[PBE] wurtzite InN in P6_3mc: cell volume V (4 atoms) = 63.86 Å³